Computed values

Calculations on C18H15NO3 (space group P-1) with r2SCAN+rVV10 yield a ΔE_hull of 183 meV per atom, an atomization energy per atom of 5.23 eV atom⁻¹ and a ρ_calc of 1.44 g cm⁻³. With r2SCAN+rVV10, we obtain for C₁₀H₁₈FN₇STe (space group P1̄) a ΔE_hull of 324 meV per atom, an atomization energy per atom of 4.21 eV atom⁻¹, a ρ_calc of 1.81 g cm⁻³ and a SOC-corrected formation energy of -0.020 eV atom⁻¹. With DFT (r2SCAN), we obtain for TlHgO(PO₄) (space group C2/c) a ΔE_hull of 7 meV per atom, an atomization energy per atom of 3.94 eV atom⁻¹, a ρ_calc of 7.73 g cm⁻³ and a SOC-corrected formation energy of -1.410 eV atom⁻¹. With r2SCAN+U+rVV10, we obtain for Cu(HSeO3)2·2H2O (space group P21/c) a ΔE_hull of 0.0 meV per atom and a ρ_calc of 3.47 g cm⁻³. Calculations on KHgRhF₆ (space group Imma) with DFT (r2SCAN) yield a ΔE_hull of 58 meV per atom, an atomization energy per atom of 3.33 eV atom⁻¹, a ρ_calc of 5.06 g cm⁻³ and a SOC-corrected formation energy of -1.994 eV atom⁻¹. Calculations on Tl₂ReOCl₅ (space group I4mm) with r2SCAN+rVV10 yield a ΔE_hull of 68 meV per atom, an atomization energy per atom of 3.64 eV atom⁻¹, a ρ_calc of 5.91 g cm⁻³ and a SOC-corrected formation energy of -1.136 eV atom⁻¹. Calculations on Rb₃PuO₄ (space group P2/c) with DFT (r2SCAN) yield a ΔE_hull of 0.0 meV per atom, an atomization energy per atom of 4.37 eV atom⁻¹, a ρ_calc of 5.89 g cm⁻³ and a SOC-corrected formation energy of -2.309 eV atom⁻¹. Calculations on Sr₆Ga₂RuO₁₂ (space group C2/m) with DFT (r2SCAN) yield a ΔE_hull of 17 meV per atom, an atomization energy per atom of 5.23 eV atom⁻¹ and a ρ_calc of 5.58 g cm⁻³. Calculations on Cs₄P₂Se₉ (space group C2/c) with r2SCAN+rVV10 yield a ΔE_hull of 0.0 meV per atom, an atomization energy per atom of 3.14 eV atom⁻¹ and a ρ_calc of 4.17 g cm⁻³. Calculations on NaFe(SeO₃)₂ (space group Pnma) with r2SCAN+U yield a ΔE_hull of 0.0 meV per atom and a ρ_calc of 4.12 g cm⁻³. With r2SCAN+U+rVV10, we obtain for SrCa2MnBr8 (space group P2/m) a ΔE_hull of 39 meV per atom and a ρ_calc of 3.76 g cm⁻³. With DFT (r2SCAN), we obtain for K₃Ba₂TcO₆ (space group C2/m) a ΔE_hull of 43 meV per atom, an atomization energy per atom of 4.53 eV atom⁻¹ and a ρ_calc of 4.58 g cm⁻³. With r2SCAN+rVV10, we obtain for Na₂BiInTe₄ (space group P2/m) a ΔE_hull of 22 meV per atom, an atomization energy per atom of 2.85 eV atom⁻¹, a ρ_calc of 5.89 g cm⁻³ and a SOC-corrected formation energy of -0.629 eV atom⁻¹. When Mg2GeO4 (olivine, Pnma) is measured, the density is 4.029 g/cm³ (single crystal, 298 K). With DFT (r2SCAN), we obtain for Mg₂GeO₄ (magnesium orthogermanate) (space group Imma) a ΔE_hull of 52 meV per atom, an atomization energy per atom of 5.18 eV atom⁻¹ and a ρ_calc of 4.26 g cm⁻³. With r2SCAN+rVV10, we obtain for Ba₂FePaS₅ (space group Cmc2₁) a ΔE_hull of 29 meV per atom, an atomization energy per atom of 5.42 eV atom⁻¹, a ρ_calc of 5.23 g cm⁻³ and a SOC-corrected formation energy of -1.916 eV atom⁻¹. With DFT (r2SCAN), we obtain for Ba₅(BO₃)₃(CN) (space group C222₁) a ΔE_hull of 20 meV per atom, an atomization energy per atom of 6.22 eV atom⁻¹ and a ρ_calc of 4.77 g cm⁻³. With r2SCAN+U, we obtain for V₄Mo₂O₁₃ (space group P1) a ΔE_hull of 101 meV per atom and a ρ_calc of 4.25 g cm⁻³. Calculations on Rb₂NiPd₃F₁₂ (space group C2) with r2SCAN+U yield a ΔE_hull of 43 meV per atom and a ρ_calc of 4.38 g cm⁻³. Calculations on Rb₃YF₆ (space group I4/mmm) with DFT (r2SCAN) yield a ΔE_hull of 113 meV per atom, an atomization energy per atom of 4.62 eV atom⁻¹ and a ρ_calc of 3.25 g cm⁻³. Calculations on RaZnOS (space group Cmcm) with DFT (r2SCAN) yield a ΔE_hull of 0.0 meV per atom, an atomization energy per atom of 4.15 eV atom⁻¹, a ρ_calc of 6.80 g cm⁻³ and a SOC-corrected formation energy of -1.970 eV atom⁻¹. With DFT (r2SCAN), we obtain for Li₄Bi₂O₅ (space group P1̄) a ΔE_hull of 29 meV per atom, an atomization energy per atom of 3.97 eV atom⁻¹, a ρ_calc of 6.15 g cm⁻³ and a SOC-corrected formation energy of -1.628 eV atom⁻¹. Calculations on C8H10N16O5 (space group C2/c) with r2SCAN+rVV10 yield a ΔE_hull of 391 meV per atom, an atomization energy per atom of 4.58 eV atom⁻¹ and a ρ_calc of 1.93 g cm⁻³. With DFT (r2SCAN), we obtain for Li₂PbO₃ (lithium metaplumbate) (space group C2/c) a ΔE_hull of 0.0 meV per atom, an atomization energy per atom of 4.00 eV atom⁻¹, a ρ_calc of 6.97 g cm⁻³ and a SOC-corrected formation energy of -1.543 eV atom⁻¹. Calculations on KCdUTe3 (space group P21/m) with r2SCAN+rVV10 yield a ΔE_hull of 39 meV per atom, an atomization energy per atom of 3.59 eV atom⁻¹, a ρ_calc of 5.87 g cm⁻³ and a SOC-corrected formation energy of -0.938 eV atom⁻¹.